Computed values

compound & symmetry & case & method & remark & result \\
\hline
C22H16Cl4CuS18 & P-1, no. 2 & - & r2SCAN+rVV10 shifted to the HSE06 gap & - & calculated absorption edge offset above E_g 0.00 eV; direct-transition absorption onset at α = 10 × 10⁴ cm⁻¹ 0.85 eV; α_dir(589 nm) 5.4 per μm; ideal solar conversion efficiency of a 0.5 micron thick PV cell without phonon-assisted absorption 25.4 % \\
Hf18.18Si18.18N18.18O45.45 glass (at.%) & - & Pt(Si) & HSE06 & this method missed its lab check in oxides; a learned potential made the glass; only 3 of 6 sites gave a value & σ of the vertical level E − E_V over sites, q = 0 → +1 0.66 eV \\
stannite-type copper zinc germanium selenide & - & - & LC-ωPBE & - & calculated E_gap (HOMO-LUMO) 5.713 eV \\
Cr3MnSn2 & P4mm & - & MACE-MPA-0 (machine-learned potential) & without LO-TO splitting & highest phonon wavenumber at q = 0 (without LO–TO splitting) 207 cm-1 \\
C7H15NO3 & P2_1, no. 4 & - & r2SCAN+rVV10 & - & average Bader volume per C atom 7.7 Å^3; average Bader volume per H atom 5.5 Å^3; average Bader volume per O atom 16.9 Å^3; average Bader volume per N atom 7.3 Å^3 \\
MgZnO2 & Pmc2_1, no. 26 & - & r2SCAN+rVV10 & - & volume per atom 11.7 A^3/atom \\
Pd5Si & C2/m & - & PBEsol & - & shear modulus 55 GPa; modulus of elasticity in tension 151 GPa \\
AuAs2Te & P2/m, no. 10 & - & r²SCAN & - & principal component of the electric field gradient at the arsenic site 3.87 ×10²¹ V/m²; η of the EFG at As 0.16; abs(C_Q) for As 29.1 MHz; frequency of the uppermost As NQR line 14.6 MHz; principal component of the electric field gradient at the tellurium site -7.51 ×10²¹ V/m²; η of the EFG at Te 0.39 \\